| Crystal | Symmetry | Theory | Result |
|---|---|---|---|
| BaNiC2 | Amm2 | DFT (r2SCAN) | average high-frequency dielectric constant ε∞ 11.42 |
| ordered W0.5Mo0.5Se2 | #187 | DFT (r2SCAN) | average high-frequency dielectric constant ε∞ 12.30; orientationally averaged static dielectric constant ε(0) 12.6; mean polar optical phonon energy 34 meV; average phonon energy 24 meV |
| Cu2SiS3 | Cmc21 | DFT (r2SCAN) | average high-frequency dielectric constant ε∞ 7.83 |